With PET-OMat-S (machine-learned potential), we obtain for TiTa2C3 in P-3m1 a volume of the unit cell of 65.49 Å³ and a number of atoms in the cell of 6.

Calculations on K2ZrCl4Br2 in I4/m with r2SCAN yield a volume of the unit cell of 540.1 Å³ and a number of formula units Z of 2.

Calculations on cubic CoCuRh4O8 in F-43m, No. 216 with PBEsol yield a volume of the unit cell (Z = 4) of 602.9 Å³.

With r2SCAN, we obtain for tetragonal HfZrZnGa in I-4m2, No. 119 a volume of the unit cell (8 atoms) of 145.1 Å³.

With PBEsol, we obtain for orthorhombic Zr2TaNbN4 in Pmm2, No. 25 a volume of the unit cell of 88.08 Å³ and a number of formula units Z of 1.

With rSCAN, we obtain for tetragonal VRuCu2 in P4/mmm, No. 123 a volume of the unit cell of 49.62 Å³, a number of formula units Z of 1 and a volume per atom of 12.40 Å³.

Calculations on NaCu2O2 in Pnma with r²SCAN+rVV10 yield a volume of the unit cell of 231.6 Å³, a number of atoms in the cell of 20 and a volume per atom of 11.58 Å³.

With HSE06, we obtain for monoclinic VMoFe2As4 in Pm, No. 6 a volume of the unit cell of 125.1 Å³ and a number of formula units Z of 1.

Calculations on orthorhombic TiIrO4 in Pmmm, No. 47 with PBEsol yield a volume of the unit cell (Z = 4) of 251.5 Å³ and a volume per atom of 10.48 Å³.

With r2SCAN, we obtain for cubic Rb2GeF6 a volume of the unit cell of 615.6 Å³ and a number of atoms in the cell of 36.

Calculations on cubic Si3P4 in I-43d, No. 220 with LDA yield a volume of the unit cell of 497.0 Å³, a number of atoms in the cell of 28 and a volume per atom of 17.75 Å³.

With PET-OMAD-S (machine-learned potential), we obtain for hexagonal TiPdSi in P-6m2, No. 187 a volume of the unit cell of 43.31 Å³ and a number of formula units Z of 1.

Calculations on Sr3RuFeO6 in R-3c with PBE+U yield a volume of the unit cell (hexagonal axes, Z = 6) of 916.7 Å³.

Calculations on orthorhombic Zn2SnSiN4 in Pmn21, No. 31 with r²SCAN+rVV10 yield a volume of the unit cell of 186.4 Å³ and a number of formula units Z of 2.

With r2SCAN, we obtain for BaPtPbF in P4/nmm a volume of the unit cell of 198.4 Å³, a number of atoms in the cell of 8 and a volume per atom of 24.80 Å³.

Calculations on rhombohedral Ti2ZnN in R-3m, No. 166 with PET-OMat-S (machine-learned potential) yield a volume of the unit cell (hexagonal axes, Z = 3) of 158.2 Å³.